When Sr8N4Se [F-43m] is calculated with HSE, the cell volume is 1470 Å³ and the number of formula units Z is 4.